{"compound": "orthorhombic Y2MnFe3Al4C2", "space_group": "Fmmm, No. 69", "method": "GGA-PBEsol", "heat of formation [eV per atom]": -0.4}
{"compound": "Cs2LiYBr6", "space_group": "R-3m", "method": "r2SCAN+rVV10", "heat of formation [eV per atom]": -2.1}
{"compound": "Nb2Ru5Ir", "space_group": "Amm2", "method": "r2SCAN meta-GGA", "heat of formation [eV per atom]": -0.2}
{"compound": "rhombohedral Ca3Ni7SiGe", "space_group": "R-3m, No. 166", "system": "R-3m order with 0% unlike pairs", "method": "GGA-PBEsol", "heat of formation [eV per atom]": -0.4}
{"compound": "alpha-MgH2", "space_group": "P42/mnm", "method": "OFR2", "heat of formation [eV per atom]": -0.2, "experiment": "formation enthalpy = -74 kJ/mol (from hydrogen-saturated metal and H2 gas, van't Hoff plot)"}
{"compound": "orthorhombic Cu2CdSiTe2S2", "space_group": "Fmm2, No. 42", "method": "r2SCAN meta-GGA", "heat of formation [eV per atom]": -0.4}
{"compound": "rhombohedral ScSbLa2O6", "space_group": "R3, No. 146", "method": "MACE-MPA-0 (machine-learned potential)", "heat of formation [eV per atom]": -3.0}
{"compound": "MgBeSi2As4", "space_group": "I-4", "method": "PET-OMAD-S (machine-learned potential)", "heat of formation [eV per atom]": -0.2}
{"compound": "rhombohedral La2Pd6B", "space_group": "R-3m, No. 166", "method": "r2SCAN meta-GGA", "heat of formation [eV per atom]": -0.8}
{"compound": "LaIr2Ga3", "space_group": "Cmcm", "method": "r2SCAN meta-GGA", "heat of formation [eV per atom]": -0.7}
{"compound": "trigonal CsGeSbBr6", "space_group": "P312, No. 149", "method": "r2SCAN+rVV10", "heat of formation [eV per atom]": -0.9}
{"compound": "tetragonal La5PdSn2", "space_group": "I4/mmm, No. 139", "method": "PET-OMAD-S (machine-learned potential)", "heat of formation [eV per atom]": -0.6}
{"compound": "monoclinic CsTlHg2F8", "space_group": "P2/m, No. 10", "method": "r2SCAN meta-GGA", "heat of formation [eV per atom]": -1.9}
{"compound": "monoclinic PdSnP", "space_group": "P2_1/c, No. 14", "method": "r2SCAN meta-GGA", "heat of formation [eV per atom]": -0.3}
{"compound": "monoclinic Cr3Te4", "method": "r2SCAN meta-GGA", "heat of formation [eV per atom]": -0.5}
{"compound": "orthorhombic CuSi", "space_group": "Immm, No. 71", "method": "MS-PBEl", "heat of formation [eV per atom]": 0.1}